DFT results

compound	symmetry	theory	remark	net moment per formula unit [μB]
SmMn6Ge6	P6/mmm	r2SCAN	4f moments left out	0.00
Cu1 K1 Sc2 Se4	No. 63	r2SCAN+rVV10	-	0.00
K1 O6 Sr1 Ta2	No. 123	r2SCAN+rVV10	-	0.00
Hg3 Se2 Te2 Tl2	No. 15	r2SCAN	-	0.00
Ru3 Ta2	No. 139	r2SCAN	the magnetic order is undecided	0.48
CsSm2CuSe4	Cmcm	r2SCAN	4f moments left out	0.00
Co27Ag20Ge25Si	P-62m	r2SCAN	the magnetic order is undecided	0.00
Fe12 Mo2 Ti3 Y1	No. 189	r2SCAN	-	25.42